We ran r2SCAN+DMFT at 600 K with a fixed double counting on Tb2Co2Tl in Cmmm (remark: 4f levels left out) and found that its daylight transmittance of a metal's 10 nm film by DMFT is 25 %, its paramagnet's gap in DMFT's optics is 0.0 eV, its weight of the conductivity under 0.5 eV by DMFT, as a share of the bands' is 103 %, its absorption coefficient at 5000 nm by DMFT is 31.2 per μm, its reflectance at 5000 nm by DMFT is 86 % and its solar absorptance of a flat surface by DMFT is 39.4 %.